DFT (PBEsol) predicts that tetragonal FePd4 (I4/m) has a volume of the conventional unit cell of 141.3 Å³ and a number of formula units Z of 2.
MACE-MPA-0 (machine-learned potential) gives LaZn5 (P6/mmm) a unit cell volume of 109.9 Å³ and a number of atoms in the cell of 6.
DFT (PBE) predicts that rhombohedral ZrTiN2 (R-3m) has a unit-cell volume (hexagonal axes) of 130.1 Å³, a number of atoms in the cell of 12 and a volume per atom of 10.84 Å³.
r2SCAN meta-GGA predicts that zinc-blende germanium carbide (F-43m) has a unit cell volume (8 atoms) of 95.31 Å³.